DFT results

Crystal & Space group & Theory & Calculated least direct gap [eV] \\
\hline
RbCuF3 & I4/mcm & HSE & 4.66 \\